First-principles data

1. BaAg$_2$SiTe$_3$Se in No. 1, electron transport: HSE06 + SOC Seebeck coefficient at 600 K and a carrier concentration of 1e+18 cm⁻³ -452 μV K⁻¹, Seebeck coefficient at 600 K and a carrier concentration of 1e+19 cm⁻³ -267 μV K⁻¹, Seebeck coefficient at 600 K and a carrier concentration of 1e+20 cm⁻³ -103 μV K⁻¹
2. In$_2$SnTe in No. 122, p-type carriers: r2SCAN + SOC (remark: The undoped crystal's own electrons and holes change the coefficient by 10 μV/K or more up to 10¹⁹ per cm³ at 300 K, up to 10¹⁹ at 600 K and up to 10²⁰ at 900 K, and the second set's often at heavier doping and lower temperature too. Those values, of which some even have their sign reversed, hang on the gap, and on giving electrons and holes the same relaxation time. r2SCAN usually makes a gap too narrow. HSE06 gives these bands a gap of 0.19 eV) Seebeck coefficient at 600 K and a carrier concentration of 1e+18 cm⁻³ -47 μV K⁻¹, Seebeck coefficient at 600 K and a carrier concentration of 1e+19 cm⁻³ 145 μV K⁻¹, Seebeck coefficient at 600 K and a carrier concentration of 1e+20 cm⁻³ 173 μV K⁻¹, Seebeck coefficient at 600 K and a carrier concentration of 1e+21 cm⁻³ 69 μV K⁻¹